Within r²SCANh, VMoO5 (space group Pnma) (remark: the magnetic order is undecided) is found to have a net magnetic moment of 1.00 μB per formula unit. Ge4Se3S (space group Pmn21) was studied in r²SCAN+rVV10, where its net moment equals 0.00 μB/formula unit. Within DFT (PBE), IrNiCu (space group Fmm2) (remark: doubtful; another spin order may be lower) is found to have a total magnetization of 0.78 μB per formula unit. Within r²SCAN+rVV10, Na4(BH4)3Br (space group P2/c) is found to have a net magnetic moment of 0.00 μB per formula unit. Within r²SCAN+U, Sr2FeTiO6 (space group R-3m, No. 166) is found to have a magnetic moment of 4.0 μB/formula unit. Within r²SCAN+rVV10, Na3TaS4 (sodium tetrathiotantalate) (space group P-43m, No. 215) is found to have a magnetic moment of 0.00 μB per formula unit. Within DFT (PBEsol), VSnO2 (space group R-3m, No. 166) (remark: other calculations of this phase find no net moment) is found to have a total magnetic moment of 1.89 μB per formula unit. Within MS-PBEl, Ag3VF7 (space group Cm, No. 8) (remark: another spin order may be lower) is found to have a magnetic moment of 1.00 μB per formula unit. Within r2SCAN meta-GGA, Na2FeInF7 (space group Imma, No. 74) is found to have a total magnetic moment of 0.00 μB/formula unit. CuZn2 (space group P21/m, No. 11) was studied in r²SCAN+rVV10, where its magnetic moment equals 0.00 μB/formula unit. Mg2H(BH4)3 (space group C2) was studied in r2SCAN meta-GGA, where its total magnetic moment per formula unit equals 0.00 μB. Within r²SCAN+rVV10, Mg4Se3Br2 (space group Fdd2, No. 43) is found to have a total magnetic moment per formula unit of 0.00 μB. AgS2 (space group Pa-3, No. 205) was studied in DFT (PBE), where its total magnetic moment equals 0.00 μB/formula unit. Mg2Cd2Nb2O9 (space group P-3c1, No. 165) was studied in r²SCAN+rVV10, where its total spin moment equals 0.00 μB per formula unit. Within r²SCAN+rVV10, Mg2Al2Se5 (space group P-3m1, No. 164) is found to have a net moment per formula unit of 0.00 μB. Hf(TeO3)2 (space group P3, No. 143) was studied in DFT-LDA, where its total spin moment per formula unit equals 0.00 μB. LaTeF (space group P4/nmm) was studied in r²SCAN+rVV10, where its magnetic moment per formula unit equals 0.00 μB. Mn5AlB6 (space group Pmmm, No. 47) was studied in r2SCAN meta-GGA, where its magnetic moment per formula unit equals 0.00 μB. TaVCr (space group Imma, No. 74) was studied in r2SCAN meta-GGA, where its net moment m per formula unit equals 0.00 μ_B. Within r2SCAN meta-GGA, NaNi12B6 (space group R-3m, No. 166) is found to have a magnetic moment of 0.00 μB per formula unit. Within r²SCAN+rVV10, Li4LuAs2 (space group R-3m) is found to have a total magnetic moment per formula unit of 0.00 μB. AlTeI (space group P21/c, No. 14) was studied in HSE06 hybrid DFT, where its total spin moment equals 0.00 μB/formula unit. Cs2MnF4 (space group I4/mmm) was studied in DFT (PBEsol), where its net magnetic moment equals 0.00 μB/formula unit. GdCo4B (space group P6/mmm) was studied in r2SCAN meta-GGA, where its magnetic moment equals 2.54 μB/formula unit. Within HSEsol, BaSb2Te4 (space group I-42d, No. 122) is found to have a net moment of 0.00 μB/formula unit. Within HSE06 hybrid DFT, Mg3ZnO4 (space group Pmn21, No. 31) is found to have a total spin moment of 0.00 μB/formula unit. Within r²SCAN+rVV10, Ca2RuO5 (space group P21/c) is found to have a magnetic moment of 2.0 μB per formula unit. Within r²SCAN+rVV10, Tl3BS3 (space group R3m, No. 160) is found to have a total magnetization of 0.00 μB per formula unit. Within DFT-LDA, CrMnTe2 (space group P-3m1, No. 164) is found to have a magnetic moment per formula unit of 7.79 μB. Within DFT (PBEsol), ErS2 (space group P21/c, No. 14) (remark: 4f moments left out) is found to have a magnetic moment of 0.00 μB per formula unit. Ce2MnCoSb2O2 (space group Pm) was studied in r2SCAN meta-GGA, where its total spin moment per formula unit equals 0.00 μB. TlBa2F5 (space group Cm, No. 8) was studied in r²SCAN+rVV10, where its net magnetic moment equals 0.00 μB/formula unit.